Calculated properties

## Na8 O18 Si7 (space group R-3m)
r2SCAN+rVV10 results
net moment per formula unit: 0.00 μB

## Bi1 K1 Mg1 (space group P4/nmm)
r2SCAN+rVV10 results
net moment per formula unit: 0.00 μB

## K2Ta2WO9 (space group P3m1)
r2SCAN meta-GGA results
net moment per formula unit: 0.00 μB

## Fe3 Ti2 V1 (space group P-3m1)
DFT (PBEsol) results
remark: another spin order may be lower
net moment per formula unit: 0.57 μB

## MnNb4N5 (space group R3m)
r2SCAN meta-GGA results
net moment per formula unit: 0.00 μB

## F6 K1 Mo1 Pd1 (space group P4/nmm)
r2SCAN+U results
net moment per formula unit: 0.00 μB

## cubic lanthanum dihydride
revPBE+D3 results
net moment per formula unit: 0.00 μB

## Cu2 Ga1 La2 (space group Immm)
r2SCAN meta-GGA results
net moment per formula unit: 0.00 μB

## manganese ditelluride (space group P-3m1)
r2SCAN meta-GGA results
net moment per formula unit: 3.1 μB

## Au4 Sn5 (space group Imm2)
r2SCAN+rVV10 results
net moment per formula unit: 0.00 μB

## Sb7 Te1 (space group C2/m)
r2SCAN+rVV10 results
net moment per formula unit: 0.00 μB

## Ba2 Pt1 (space group R-3m)
r2SCAN+rVV10 results
net moment per formula unit: 0.00 μB

## BaVNiP2 (space group I-4m2)
r2SCAN meta-GGA results
net moment per formula unit: 1.1 μB

## In1 Li4 S8 Sb1 Zn2 (space group P222)
r2SCAN+rVV10 results
net moment per formula unit: 0.00 μB

## cementite (Fe3C) (space group Pnma)
r2SCAN meta-GGA results
net moment per formula unit: 6.98 μB

## Li1 Mg1 N5 Si3 (space group P2_1)
DFT (PBE) results
net moment per formula unit: 0.00 μB